Calculated properties

AsSc₄Te₃(110) slab (Cmmm), a half layer of Te termination above 2 Sc by r2SCAN => surface energy 0.8 J m-2
rubidium hexafluorotantalate (Cmme), at 2.5 GPa by rVV10 (remark: doubtful) => reciprocal of the direction-averaged inverse hole effective mass 3.364 mₑ
BaF₅Ga (P2₁2₁2₁) by r2SCAN => average on-site IFC (Ba) 92 N/m, average on-site IFC (Ga) 383 N/m, average on-site IFC (F) 121 N/m
Pd2Pt3Cu (P-3m1) by r2SCAN => second-order elastic constant C11 348 GPa, second-order elastic constant C12 162 GPa, second-order elastic constant C13 153 GPa, second-order elastic constant C33 315 GPa
HfS₆Zr (Pm), at 600 K by r2SCAN+rVV10 => 50% thermal conductivity accumulation frequency 55 cm^-1, 90% thermal conductivity accumulation frequency 145 cm^-1
Ba₂EuO₆Ta (R3̄) by r2SCAN => single-axis rms displacement u_rms (Ba, 298 K) 0.095 Å, single-axis rms displacement u_rms (Eu, 298 K) 0.067 Å, single-axis rms displacement u_rms (Ta, 298 K) 0.061 Å, single-axis rms displacement u_rms (O, 298 K) 0.115 Å
Nb₂TaZr (Fm3̄m) by r2SCAN => average Zr Bader charge 0.88 e, average Ta Bader charge -0.46 e, average Nb Bader charge -0.21 e
Al₅Si (Cmmm) by r2SCAN => PDOS(E_F) of aluminum 3p orbitals per eV per atom of Al 0.23, PDOS(E_F) of silicon 3p orbitals per eV per atom of Si 0.25
AuPt₄, (101)-oriented film, about 10 Å thick ({531} on the underlying cubic axes), with Ni for the outermost Pt by PBEsol => net spin moment 0.2 μB/atom
C₆H₈O₄Zn (P1̄), CB electrons by r2SCAN + spin-orbit coupling (remark: The electrons are so heavy that they may hop rather than move in bands, which the calculation assumes) => Seebeck coefficient S at T = 900 K and doping concentration 1e+18 cm⁻³ -816 μV K⁻¹, Seebeck coefficient S at T = 900 K and doping concentration 1e+19 cm⁻³ -618 μV K⁻¹, Seebeck coefficient S at T = 900 K and doping concentration 1e+20 cm⁻³ -419 μV K⁻¹, Seebeck coefficient S at T = 900 K and doping concentration 1e+21 cm⁻³ -221 μV K⁻¹
ZrTi2O (Cmmm) by PBEsol+DMFT at 600 K with a fixed double counting => spectral weight on magnetic ions normalised to the total at the poorer edge of the DMFT energy gap, assigned 0 if there is no gap or a broad band sets it 0.00 %
Cmc2₁ BaMgF₄(010) on top of P4₂/mnm SnO₂(100) by r2SCAN+rVV10 with HSE06 band edges => valence band offset E_v(BaMgF₄) − E_v(SnO₂) -1.78 eV, conduction band offset E_c(BaMgF₄) − E_c(SnO₂) 4.84 eV
Al₃Au₂ (P3̄m1) by rMS-RPBEl => cell volume per atom 18 Å³ per atom
K₃S₈SnY₃ (R3̄m), 119Sn Mössbauer spectrum by r2SCAN+rVV10 => chemical isomer shift of tin relative to SnO₂ or CaSnO₃ 1.07 mm/s, tin quadrupole splitting Δ 0.06 mm/s, main component V_zz of the EFG tensor at Sn -0.75 ×10²¹ V/m², tin electric field gradient (EFG) asymmetry parameter 0.00
Al₄AsNP₂ (Pmm2), neutral v_P center (site 1 of 2), 32-atom cell by HSE06 (remark: doubtful: the moment doesn't fit the electron count, so bands are partly filled on this k-mesh) => computed widest DOS gap near the Fermi level E_F 0.506 eV, computed HOMO-LUMO gap 0.000 eV, net spin magnetisation per cell 0.500 Bohr magnetons, maximum site-projected spin moment 0.046 Bohr magnetons
NiAs-type ScTe (P63/mmc), +2% uniaxial strain along [1-100], other dimensions held by LAK => density of states N(E) averaged over approximately E_F ± 0.2 eV 0.788 states/eV per atom
CeF₆Tl₂ (Immm) by r2SCAN => main component V_zz of the EFG tensor at Tl -3.70 ×10²¹ V/m², thallium electric field gradient (EFG) asymmetry parameter 0.48, main component V_zz of the EFG tensor at Ce 11.3 ×10²¹ V/m², cerium electric field gradient (EFG) asymmetry parameter 0.98
Fm3̄m Cu(110)/P3̄m1 SrZn₂P₂(0001) by r2SCAN+rVV10 => closest atomic contact across the interface 2.31 Å, interface dipole 0.38 eV
Bi₃NSc₅ (P6₃/mcm) by r2SCAN (remark: metallic, and in good metals electrons carry most of the heat) => bulk modulus divided by modulus of rigidity 1.88, compressional wave velocity 4.03 km/s, v_t 2.25 km/s, mean sound velocity v_m 2.51 km/s, Debye temperature T_D 269 K, minimum lattice contribution to the thermal conductivity 0.62 W m-1 K-1
YPd2B2C (I4/mmm), (101) surface, ending in Pd over B by r2SCAN => workfunction 4.6 eV
CdHgTe₂ (R3m) by r2SCAN+rVV10 => m*_DOS (electrons) 0.023 mₑ, effective DOS N_c (T = 300 K) 8.8e+16 cm⁻³, ΔE to next CB 1.42 eV, valence-band hole effective mass 0.53 mₑ, valence-band density-of-states effective mass 1.3 mₑ, valence band effective density of states N_v at 300 K 3.5e+19 cm⁻³
Hf₂Pd₂Zn₃ (C2/m) by r2SCAN => interband imaginary permittivity ε″ at 0.5 eV 69, interband imaginary permittivity ε″ at 0.75 eV 51, interband imaginary permittivity ε″ at 1 eV 40, interband imaginary permittivity ε″ at 1.25 eV 33, interband imaginary permittivity ε″ at 1.5 eV 26, interband imaginary permittivity ε″ at 2 eV 17
GdIn₃ (Pm3̄m) by r2SCAN => heat of formation -0.5 eV per atom
Ca₂NiO₆W (C2/m) by r2SCAN+U => hole eff. mass (3° from bc-plane normal) 1.8 mₑ, b-axis hole mass m_h,b 3.8 mₑ, m* of holes at 3° from the c-axis 4.1 mₑ